DFT results

Sc5ZrNi6 [Cmmm, No. 65] / r2SCAN / EFG tensor eigenvalue Vzz for Zr: -0.43 ×10²¹ V/m² / η of the EFG at Zr: 0.72 / Zr quadrupolar coupling magnitude: 1.83 MHz / frequency of the uppermost Zr NQR line: 0.507 MHz
Ta3C [R-3m, No. 166] / r2SCAN / EFG tensor eigenvalue Vzz for C: -0.07 ×10²¹ V/m² / η of the EFG at C: 0.00
Ti6NiAl2 [P-62m, No. 189] / r2SCAN / EFG tensor eigenvalue Vzz for Ni: 8.25 ×10²¹ V/m² / η of the EFG at Ni: 0.00 / Ni quadrupolar coupling magnitude: 32.3 MHz / frequency of the uppermost Ni NQR line: 16.2 MHz / EFG tensor eigenvalue Vzz for Al: 2.98 ×10²¹ V/m² / η of the EFG at Al: 0.00
C9H15NO7S [P1] / r2SCAN+rVV10 / EFG tensor eigenvalue Vzz for N: -9.13 ×10²¹ V/m² / η of the EFG at N: 0.50 / N quadrupolar coupling magnitude: 4.51 MHz / frequency of the uppermost N NQR line: 3.94 MHz / EFG tensor eigenvalue Vzz for S: 6.56 ×10²¹ V/m² / η of the EFG at S: 0.54
YFeAl2 [Cmcm, No. 63] / r2SCAN / EFG tensor eigenvalue Vzz for Y: 5.22 ×10²¹ V/m² / η of the EFG at Y: 0.94 / EFG tensor eigenvalue Vzz for Fe: -2.84 ×10²¹ V/m² / η of the EFG at Fe: 0.48 / EFG tensor eigenvalue Vzz for Al: 2.24 ×10²¹ V/m² / η of the EFG at Al: 0.15
C3H5N5O3Zn [Cc] / r2SCAN+rVV10 / EFG tensor eigenvalue Vzz for Zn: -3.14 ×10²¹ V/m² / η of the EFG at Zn: 0.83 / Zn quadrupolar coupling magnitude: 9.26 MHz / frequency of the uppermost Zn NQR line: 2.52 MHz
Ca3TeO6 [R-3] / r2SCAN / EFG tensor eigenvalue Vzz for Ca: -1.71 ×10²¹ V/m² / η of the EFG at Ca: 0.37 / Ca quadrupolar coupling magnitude: 1.69 MHz / frequency of the uppermost Ca NQR line: 0.356 MHz
Ru2ZnSi [Cmcm, No. 63] / r2SCAN / EFG tensor eigenvalue Vzz for Ru: 1.65 ×10²¹ V/m² / η of the EFG at Ru: 0.83 / Ru quadrupolar coupling magnitude: 18.4 MHz / frequency of the uppermost Ru NQR line: 5.00 MHz / EFG tensor eigenvalue Vzz for Zn: -2.55 ×10²¹ V/m² / η of the EFG at Zn: 0.08
Sc2Mg2CuAgAu2 [P-4m2] / r2SCAN / EFG tensor eigenvalue Vzz for Sc: -0.25 ×10²¹ V/m² / η of the EFG at Sc: 0.57 / Sc quadrupolar coupling magnitude: 1.36 MHz / frequency of the uppermost Sc NQR line: 0.280 MHz / EFG tensor eigenvalue Vzz for Mg: -0.05 ×10²¹ V/m²
La2(C3H2O6)3·6H2O [R32] / r2SCAN+rVV10 / EFG tensor eigenvalue Vzz for La: -5.81 ×10²¹ V/m² / η of the EFG at La: 0.00 / La quadrupolar coupling magnitude: 28.9 MHz / frequency of the uppermost La NQR line: 6.20 MHz
Hf2MnSi2 [P4/mbm, No. 127] / r2SCAN / EFG tensor eigenvalue Vzz for Hf: 6.46 ×10²¹ V/m² / η of the EFG at Hf: 0.88 / Hf quadrupolar coupling magnitude: 526 MHz / frequency of the uppermost Hf NQR line: 103 MHz / EFG tensor eigenvalue Vzz for Mn: -0.64 ×10²¹ V/m² / η of the EFG at Mn: 0.00
KZrSnF7 [Pmna, No. 53] / r2SCAN / EFG tensor eigenvalue Vzz for K: 1.33 ×10²¹ V/m² / η of the EFG at K: 0.95 / K quadrupolar coupling magnitude: 1.94 MHz / frequency of the uppermost K NQR line: 1.11 MHz / EFG tensor eigenvalue Vzz for Zr: -3.99 ×10²¹ V/m² / η of the EFG at Zr: 0.56
Pd2InGa2 [P-3m1, No. 164] / r2SCAN / EFG tensor eigenvalue Vzz for Pd: -3.04 ×10²¹ V/m² / η of the EFG at Pd: 0.00 / Pd quadrupolar coupling magnitude: 48.5 MHz / frequency of the uppermost Pd NQR line: 14.5 MHz / EFG tensor eigenvalue Vzz for In: 23.7 ×10²¹ V/m² / η of the EFG at In: 0.00
Ba2SrCu2HgO6 [P4/mmm] / r2SCAN+U / EFG tensor eigenvalue Vzz for Ba: 5.68 ×10²¹ V/m² / η of the EFG at Ba: 0.00 / Ba quadrupolar coupling magnitude: 32.4 MHz / frequency of the uppermost Ba NQR line: 16.2 MHz / EFG tensor eigenvalue Vzz for Sr: -6.25 ×10²¹ V/m² / η of the EFG at Sr: 0.00
Li3CuS2 [Ibam, No. 72] / r2SCAN / EFG tensor eigenvalue Vzz for Cu: -10.2 ×10²¹ V/m² / η of the EFG at Cu: 0.19 / Cu quadrupolar coupling magnitude: 54.4 MHz / frequency of the uppermost Cu NQR line: 27.4 MHz / EFG tensor eigenvalue Vzz for S: 4.33 ×10²¹ V/m² / η of the EFG at S: 0.06
La2AgIn2 [C2/m, No. 12] / r2SCAN / EFG tensor eigenvalue Vzz for Ag: 6.46 ×10²¹ V/m² / η of the EFG at Ag: 0.18
InAlSe2 [Cm, No. 8] / r2SCAN+rVV10 / EFG tensor eigenvalue Vzz for In: -3.60 ×10²¹ V/m² / η of the EFG at In: 0.97 / In quadrupolar coupling magnitude: 67.2 MHz / frequency of the uppermost In NQR line: 10.3 MHz
La12Ni6Au [Im-3, No. 204] / r2SCAN / EFG tensor eigenvalue Vzz for La: -6.50 ×10²¹ V/m² / η of the EFG at La: 0.69 / La quadrupolar coupling magnitude: 32.4 MHz / frequency of the uppermost La NQR line: 6.59 MHz / EFG tensor eigenvalue Vzz for Ni: 6.64 ×10²¹ V/m² / η of the EFG at Ni: 0.48
K2LiLuBi2 [Ibam, No. 72] / r2SCAN+rVV10 / EFG tensor eigenvalue Vzz for Bi: 23.1 ×10²¹ V/m² / η of the EFG at Bi: 0.07 / Bi quadrupolar coupling magnitude: 236 MHz / frequency of the uppermost Bi NQR line: 39.3 MHz
Ra6Se5S [C2/m, No. 12] / r2SCAN+rVV10 / EFG tensor eigenvalue Vzz for S: 0.035 ×10²¹ V/m² / η of the EFG at S: 0.10 / S quadrupolar coupling magnitude: 0.059 MHz / frequency of the uppermost S NQR line: 0.030 MHz
YNi3ZnAl [P2/m, No. 10] / r2SCAN / EFG tensor eigenvalue Vzz for Al: 2.87 ×10²¹ V/m² / η of the EFG at Al: 0.13 / Al quadrupolar coupling magnitude: 10.2 MHz / frequency of the uppermost Al NQR line: 3.04 MHz
Ti2Ru5GeB2 [P4/mbm, No. 127] / r2SCAN / EFG tensor eigenvalue Vzz for Ti: 2.09 ×10²¹ V/m² / η of the EFG at Ti: 0.79 / Ti quadrupolar coupling magnitude: 12.5 MHz / frequency of the uppermost Ti NQR line: 2.49 MHz / EFG tensor eigenvalue Vzz for Ge: 6.94 ×10²¹ V/m² / η of the EFG at Ge: 0.00
Y2Ni3AlSi4 [P-4m2, No. 115] / r2SCAN / EFG tensor eigenvalue Vzz for Y: 4.53 ×10²¹ V/m² / η of the EFG at Y: 0.12 / EFG tensor eigenvalue Vzz for Al: -1.03 ×10²¹ V/m² / η of the EFG at Al: 0.00 / Al quadrupolar coupling magnitude: 3.64 MHz / frequency of the uppermost Al NQR line: 1.09 MHz
Sc3CuIn2 [P4/mmm, No. 123] / r2SCAN / EFG tensor eigenvalue Vzz for Cu: 2.41 ×10²¹ V/m² / η of the EFG at Cu: 0.00 / Cu quadrupolar coupling magnitude: 12.8 MHz / frequency of the uppermost Cu NQR line: 6.41 MHz / EFG tensor eigenvalue Vzz for In: -9.34 ×10²¹ V/m² / η of the EFG at In: 0.00
C20H36N2O4 [P-1, No. 2] / r2SCAN+rVV10 / EFG tensor eigenvalue Vzz for N: -9.15 ×10²¹ V/m² / η of the EFG at N: 0.46 / N quadrupolar coupling magnitude: 4.52 MHz / frequency of the uppermost N NQR line: 3.91 MHz
Ag2Ni2SbO6 [C2/m, No. 12] / r2SCAN+U / EFG tensor eigenvalue Vzz for Sb: -11.3 ×10²¹ V/m² / η of the EFG at Sb: 0.56 / Sb quadrupolar coupling magnitude: 149 MHz / frequency of the uppermost Sb NQR line: 42.4 MHz
Ca6P2N [P2_1/c, No. 14] / r2SCAN+rVV10 / EFG tensor eigenvalue Vzz for P: -2.56 ×10²¹ V/m² / η of the EFG at P: 0.76 / EFG tensor eigenvalue Vzz for N: -1.53 ×10²¹ V/m² / η of the EFG at N: 0.67 / N quadrupolar coupling magnitude: 0.757 MHz / frequency of the uppermost N NQR line: 0.695 MHz
K5InI6 [C2/m, No. 12] / r2SCAN+rVV10 / EFG tensor eigenvalue Vzz for In: -0.046 ×10²¹ V/m² / η of the EFG at In: 0.42 / In quadrupolar coupling magnitude: 0.850 MHz / frequency of the uppermost In NQR line: 0.140 MHz
CaZrSb2 [R3m, No. 160] / r2SCAN+rVV10 / EFG tensor eigenvalue Vzz for Ca: -1.67 ×10²¹ V/m² / η of the EFG at Ca: 0.00 / Ca quadrupolar coupling magnitude: 1.65 MHz / frequency of the uppermost Ca NQR line: 0.353 MHz / EFG tensor eigenvalue Vzz for Zr: -3.29 ×10²¹ V/m² / η of the EFG at Zr: 0.00
Sr8Rh5 [Pm-3m] / r2SCAN / EFG tensor eigenvalue Vzz for Sr: -3.99 ×10²¹ V/m² / η of the EFG at Sr: 0.00 / Sr quadrupolar coupling magnitude: 29.4 MHz / frequency of the uppermost Sr NQR line: 4.90 MHz
HfCrGe [I4/mmm, No. 139] / r2SCAN / EFG tensor eigenvalue Vzz for Hf: -5.50 ×10²¹ V/m² / η of the EFG at Hf: 0.00 / Hf quadrupolar coupling magnitude: 448 MHz / frequency of the uppermost Hf NQR line: 96.1 MHz / EFG tensor eigenvalue Vzz for Cr: -1.49 ×10²¹ V/m² / η of the EFG at Cr: 0.23
HfRu6Al5 [Immm] / r2SCAN / EFG tensor eigenvalue Vzz for Hf: -1.56 ×10²¹ V/m² / η of the EFG at Hf: 0.41 / Hf quadrupolar coupling magnitude: 127 MHz / frequency of the uppermost Hf NQR line: 26.8 MHz